formula, symmetry, case, theory, remark, result
PbCu2TiS4, I222, at 3 GPa, HSE06, -, calculated bandgap energy 0.9 eV
Ti6PdPt, Pm-3, -, r2SCAN, -, unscreened free-electron (Drude) plasma energy 3.11 eV; minimum unscreened ħω_p over polarizations 3.03 eV; energy of the lowest plasmon mode 13.41 eV; Q_LSP (−ε′/ε″) at 633 nm 0.49; solar energy absorption of an opaque layer 36 %; luminous transmittance of a 10 nm thick film 23 %
black As, -, -, r2SCAN + SOC, "The undoped crystal's own electrons and holes change the coefficient by 10 μV/K or more up to 10¹⁹ per cm³ at 300 K, up to 10¹⁹ at 600 K and up to 10²⁰ at 900 K, and the second set's often at heavier doping and lower temperature too. Those values, of which some even have their sign reversed, hang on the gap, and on giving electrons and holes the same relaxation time. r2SCAN usually makes a gap too narrow. HSE06 gives these bands a gap of 0.28 eV", intrinsic conductivity per unit relaxation time (σ/τ) at T = 300 K 0.47 ×10¹⁸ per Ω m s; intrinsic conductivity per unit relaxation time (σ/τ) at T = 600 K 1.7 ×10¹⁸ per Ω m s; intrinsic conductivity per unit relaxation time (σ/τ) at T = 900 K 3.6 ×10¹⁸ per Ω m s
AgZnInSeS2, P1, -, PBEsol, doubtful: it relaxed to a cell whose proportions differ from the given one's by over 8%, atomic volume 23 A^3/atom
Ca5Bi3F, I4/mcm, "Li on Ca's site, site 16l at 0.15 0.65 0.14, in the growth that favours it most", r2SCAN+rVV10 with HSE06 band edges, -, defect formation energy at mid-gap 0.33 eV
A7 P, R-3m, at 600 K, r2SCAN+rVV10, -, cubic anharmonic force as a percentage of the harmonic force at classical thermal displacements 22; 4ph percentage of the scattering rate of heat-carrying modes 13; off-diagonal contribution to lattice thermal conductivity in percent 1
Ba2TiSe2S2, I4/mmm, -, r2SCAN+rVV10, -, Ti quadrupolar coupling constant CQ (absolute value) 3.78 MHz; position of the highest-frequency peak in the titanium NQR spectrum 0.809 MHz; principal EFG component Vzz at the Se site 7.30 ×10²¹ V/m²; EFG asymmetry parameter η at the Se site 0.00; principal EFG component Vzz at the S site 3.58 ×10²¹ V/m²; EFG asymmetry parameter η at the S site 0.03
X2-Sc2SiO5, C2/c, -, PBE0, -, atomic volume 12 A^3/atom